Rb₆ThF₁₂ [R3̄] | DFT (r2SCAN) | energy above hull 111 meV/atom | cohesive energy 4.08 eV/atom | states at Fermi level 0.78 per eV per atom | unenhanced Sommerfeld coefficient 34.8 mJ/(mol K²) | density 3.66 g/cm³ | formation energy with spin-orbit coupling -2.977 eV/atom
CeMg₂Ni₉ [R3̄m] | DFT (r2SCAN) | energy above hull 0.0 meV/atom | cohesive energy 4.34 eV/atom | states at Fermi level 0.74 per eV per atom | unenhanced Sommerfeld coefficient 20.8 mJ/(mol K²) | density 7.58 g/cm³
Bi₃SbTe₂ [C2/c] | r2SCAN+rVV10 | energy above hull 105 meV/atom | cohesive energy 2.63 eV/atom | states at Fermi level 0.64 per eV per atom | unenhanced Sommerfeld coefficient 9.12 mJ/(mol K²) | density 8.52 g/cm³ | formation energy with spin-orbit coupling -0.063 eV/atom
Ba₃BiSn₂O₉ [P3̄m1] | DFT (r2SCAN) | energy above hull 23 meV/atom | cohesive energy 4.98 eV/atom | states at Fermi level 0.08 per eV per atom | unenhanced Sommerfeld coefficient 2.9 mJ/(mol K²) | density 7.41 g/cm³ | formation energy with spin-orbit coupling -2.247 eV/atom
SrMg₂PtAu [I4mm] | DFT (r2SCAN) | energy above hull 10 meV/atom | cohesive energy 3.63 eV/atom | states at Fermi level 0.38 per eV per atom | unenhanced Sommerfeld coefficient 4.50 mJ/(mol K²) | density 7.77 g/cm³ | formation energy with spin-orbit coupling -0.749 eV/atom
YCrGe₃ [P6₃/mmc] | DFT (r2SCAN) | energy above hull 44 meV/atom | cohesive energy 4.23 eV/atom | states at Fermi level 0.23 per eV per atom | unenhanced Sommerfeld coefficient 2.70 mJ/(mol K²) | density 6.45 g/cm³
Nb₅Sn₂Ge [I4/mcm] | DFT (r2SCAN) | energy above hull 0.0 meV/atom | cohesive energy 5.64 eV/atom | states at Fermi level 0.55 per eV per atom | unenhanced Sommerfeld coefficient 10.32 mJ/(mol K²) | density 8.77 g/cm³ | formation energy with spin-orbit coupling -0.326 eV/atom
Ca₂PdAl₆ [P3̄m1] | DFT (r2SCAN) | energy above hull 90 meV/atom | cohesive energy 3.73 eV/atom | states at Fermi level 0.39 per eV per atom | unenhanced Sommerfeld coefficient 8.37 mJ/(mol K²) | density 3.28 g/cm³
SrCu₆Sn₂ [P4/mmm] | DFT (r2SCAN) | energy above hull 98 meV/atom | cohesive energy 3.63 eV/atom | states at Fermi level 0.30 per eV per atom | unenhanced Sommerfeld coefficient 6.39 mJ/(mol K²) | density 7.42 g/cm³ | formation energy with spin-orbit coupling -0.110 eV/atom
TbMnGe [Pnma] | DFT (r2SCAN) | energy above hull 0.0 meV/atom | states at Fermi level 0.51 per eV per atom | unenhanced Sommerfeld coefficient 3.60 mJ/(mol K²) | density 7.90 g/cm³ | net moment without 4f moments 0.00 μB per formula unit
Nb₂Pd₉Sb [P4/mmm] | DFT (r2SCAN) | energy above hull 63 meV/atom | cohesive energy 4.73 eV/atom | states at Fermi level 0.47 per eV per atom | unenhanced Sommerfeld coefficient 13.3 mJ/(mol K²) | density 11.15 g/cm³ | formation energy with spin-orbit coupling -0.373 eV/atom
NiSe2Cl [C2/m] | r2SCAN+rVV10 | energy above hull 99 meV/atom | cohesive energy 3.36 eV/atom | states at Fermi level 0.14 per eV per atom | unenhanced Sommerfeld coefficient 1.28 mJ/(mol K²) | density 5.25 g/cm³
Ba₄In₅ [P6₃/mmc] | DFT (r2SCAN) | energy above hull 41 meV/atom | cohesive energy 2.80 eV/atom | states at Fermi level 0.39 per eV per atom | unenhanced Sommerfeld coefficient 8.19 mJ/(mol K²) | density 5.63 g/cm³
Sr₂Ag₆Al₃ [R3̄c] | DFT (r2SCAN) | energy above hull 0.0 meV/atom | cohesive energy 3.16 eV/atom | states at Fermi level 0.34 per eV per atom | unenhanced Sommerfeld coefficient 8.7 mJ/(mol K²) | density 6.44 g/cm³
Sc₂ZrPd₅ [Pbam] | DFT (r2SCAN) | energy above hull 48 meV/atom | cohesive energy 5.11 eV/atom | states at Fermi level 0.54 per eV per atom | unenhanced Sommerfeld coefficient 10.08 mJ/(mol K²) | density 8.63 g/cm³
Zr2NiPdAu2In2 [P-4m2] | DFT (r2SCAN) | energy above hull 74 meV/atom | cohesive energy 4.50 eV/atom | states at Fermi level 0.44 per eV per atom | unenhanced Sommerfeld coefficient 8.32 mJ/(mol K²) | density 11.16 g/cm³ | formation energy with spin-orbit coupling -0.547 eV/atom
TaRuGa [P6̄2m] | DFT (r2SCAN) | energy above hull 119 meV/atom | cohesive energy 6.13 eV/atom | states at Fermi level 0.26 per eV per atom | unenhanced Sommerfeld coefficient 1.86 mJ/(mol K²) | density 12.65 g/cm³ | formation energy with spin-orbit coupling -0.433 eV/atom
Ti₃VIn₂N₂ [P3m1] | DFT (r2SCAN) | energy above hull 38 meV/atom | cohesive energy 5.22 eV/atom | states at Fermi level 0.46 per eV per atom | unenhanced Sommerfeld coefficient 8.64 mJ/(mol K²) | density 6.69 g/cm³
CaRhCuGe₂ [I4̄m2] | DFT (r2SCAN) | energy above hull 74 meV/atom | cohesive energy 4.40 eV/atom | states at Fermi level 0.53 per eV per atom | unenhanced Sommerfeld coefficient 6.25 mJ/(mol K²) | density 6.62 g/cm³
TaPd₆Cu [P4/mmm] | DFT (r2SCAN) | energy above hull 5 meV/atom | cohesive energy 4.89 eV/atom | states at Fermi level 0.67 per eV per atom | unenhanced Sommerfeld coefficient 12.64 mJ/(mol K²) | density 12.45 g/cm³ | formation energy with spin-orbit coupling -0.331 eV/atom
NiPd₂Ag [P4/mmm] | DFT (r2SCAN) | energy above hull 28 meV/atom | cohesive energy 3.95 eV/atom | states at Fermi level 0.61 per eV per atom | unenhanced Sommerfeld coefficient 5.72 mJ/(mol K²) | density 10.86 g/cm³
Cs₃AgCa₂Cl₉ [P3̄m1] | r2SCAN+rVV10 | energy above hull 53 meV/atom | cohesive energy 3.66 eV/atom | states at Fermi level 0.53 per eV per atom | unenhanced Sommerfeld coefficient 18.8 mJ/(mol K²) | density 3.38 g/cm³
NiVTe₄ [C2/m] | r2SCAN+rVV10 | energy above hull 96 meV/atom | cohesive energy 3.61 eV/atom | states at Fermi level 0.39 per eV per atom | unenhanced Sommerfeld coefficient 5.58 mJ/(mol K²) | density 6.86 g/cm³ | formation energy with spin-orbit coupling -0.302 eV/atom
TlCuSn₂S₄ [Cmcm] | DFT (r2SCAN) | energy above hull 59 meV/atom | cohesive energy 3.46 eV/atom | states at Fermi level 0.07 per eV per atom | unenhanced Sommerfeld coefficient 1.36 mJ/(mol K²) | density 5.76 g/cm³ | formation energy with spin-orbit coupling -0.396 eV/atom